Calculated properties

Crystal; Symmetry; Method; Result
Ge₂N₅TiZr; Cmcm; r2SCAN meta-GGA; cell volume V (36 atoms) 366.5 Å³
CGePb₄Sn₂; R3m; PET-OMAD-S (machine-learned potential); cell volume V (hexagonal axes, Z = 3) 755.6 Å³
Sc2Pt2CuZn; Ibam; r2SCAN meta-GGA; cell volume V (24 atoms) 407.5 Å³
Cd₃STe₂; I4̄m2; PBEsol+D3; "cell volume V 353.0 Å³; number of atoms in the cell 12"
L12 Pt₃Zr; Pm3̄m; PET-MAD-S 1.6 (machine-learned potential); "cell volume V (Z = 1) 65.21 Å³; volume per atom 16.30 Å³"
Ni3Cu; Pm-3m; r2SCAN meta-GGA; "cell volume V 42.76 Å³; number of formula units Z 1"
OZn; F4̄3m; PBEsol+D3(BJ); cell volume V (8 atoms) 92.80 Å³
α-O₇P₂Sn₂; P2₁/c; r2SCAN meta-GGA; "cell volume V 340.1 Å³; number of atoms in the cell 22"
Pb2PtBr6; P21/c; r2SCAN+rVV10; "cell volume V (18 atoms) 551.9 Å³; volume per atom 30.66 Å³"
weberite-type Ca₂O₇Sb₂; -; r2SCAN+rVV10; "cell volume V 554.8 Å³; number of formula units Z 4; volume per atom 12.61 Å³"
ordered GeS₀.₅Te₀.₁₂₅Se₀.₃₇₅; Cm; rev-vdW-DF2; "cell volume V 733.8 Å³; number of atoms in the cell 32; volume per atom 22.93 Å³"
SrTlNiF6; P-31c; PBE+U; "cell volume V 299.3 Å³; number of formula units Z 2"